Simulation summary

ScMgPtIn (F-43m) | r²SCAN | K0 99 GPa
Pd4Ag2ZnGa (P4/mmm, No. 123), lattice fixed to that of Pd4Ag2ZnHg | r²SCAN | K0 103 GPa
Mg4Sb2O9 (P-1, No. 2) | r²SCAN | K0 151 GPa
Co2WGe3 (P-4m2), on the lattice of Co2WSi3 | MACE-MPA-0 (machine-learned potential) | K0 272 GPa
TaMoC (P3m1) | r²SCAN | K0 275 GPa
La5RuGe2 (Pbam, No. 55) | r²SCAN | K0 53 GPa
LaRh2Al5 (Immm) | r²SCAN | K0 98 GPa
Ba8Se3S4 (C2/m, No. 12) | r²SCAN+rVV10 | K0 38 GPa
La2Ni16Cu (R3m) | r²SCAN | K0 155 GPa
SrZrGe2O7 (C2, No. 5) | r²SCAN | K0 119 GPa
Ag2N2C2SO (Pm, No. 6) | SevenNet-l3i5+D3(BJ) (machine-learned potential) | K0 16 GPa
LaSc3Al8 (R3m) | r²SCAN | K0 86 GPa
Mo2Nb2CN3 (Pmm2, No. 25) | PET-OMat-S (machine-learned potential) | K0 333 GPa
cubic HfV2O7 (Pa-3, No. 205) | r²SCAN | K0 79 GPa
WRuSi2 (P-6m2) | PET-OMAD-S (machine-learned potential) | K0 222 GPa
Ti2MoRh (P4/mmm, No. 123) | r²SCAN | K0 198 GPa
Ba2MgBiSb (Cmc2_1, No. 36) | r²SCAN+rVV10 | K0 31 GPa
Pt3Pd3Ag3In2Ga (Cmm2) | PET-MAD-S 1.6 (machine-learned potential) | K0 131 GPa
Sr2Cu2TiSe5 (C2/m) | MACE-MPA-0 (machine-learned potential) | K0 45 GPa
FeB4O7 (P21/m) | r²SCAN+U | K0 229 GPa
TiPN3 (C2/c, No. 15) | r²SCAN | K0 233 GPa
CoNi2B3 (Cmcm, No. 63) | r²SCAN | K0 285 GPa
Ti2Pt3Zn2 (R-3m, No. 166) | r²SCAN | K0 161 GPa
Ca2GdO3 (P-3m1, No. 164) | r²SCAN | K0 129 GPa
Sc4TiN5 (C2/m, No. 12) | r²SCAN | K0 228 GPa
CoNi2Si4 (R-3m, No. 166) | MACE-MPA-0 (machine-learned potential) | K0 149 GPa
AgZnF3 (R-3, No. 148) | r²SCAN | K0 81 GPa
TaW2BC (Pmc2_1, No. 26) | MACE-MPA-0 (machine-learned potential) | K0 346 GPa
BaCuGe3 (I4mm, No. 107) | MACE-MPA-0 (machine-learned potential) | K0 56 GPa
GeO2N (Pm) | r²SCAN+rVV10 | K0 26 GPa
Ru3CuAl4 (P4/mmm, No. 123) | PET-OMAD-S (machine-learned potential) | K0 180 GPa
Cu10Te4S13 (Cm, No. 8) | r²SCAN | K0 44 GPa